First-principles data

At the RPBE level, the (100) surface of LaCoGe3 (I4mm) shows an adsorption energy of N by RPBE of -0.05 eV.
At the RPBE level, a (110)-oriented surface of Tm2BC2 (#139) shows an adsorption energy of N by RPBE of 0.37 eV.
At the RPBE level, a (100)-oriented surface of Co5Ir3P4 (#215) shows an adsorption energy of N by RPBE of -0.82 eV, an adsorption energy of O by RPBE of -0.08 eV and an adsorption energy of N less that of O by RPBE of -0.74 eV.
At the RPBE level, a (103)-oriented surface of Rh6SiAsP (#107) shows an adsorption energy of N by RPBE of 1.49 eV, an adsorption energy of O by RPBE of 1.00 eV and an adsorption energy of N less that of O by RPBE of 0.49 eV.
According to RPBE, a (131)-oriented surface of LaNiGa2 (#63) has an adsorption energy of N by RPBE of -0.78 eV.
According to RPBE, the (001) surface of CoRh3Ir2P3 (Imm2) has an adsorption energy of N by RPBE of 0.19 eV, an adsorption energy of O by RPBE of 0.47 eV and an adsorption energy of N less that of O by RPBE of -0.28 eV.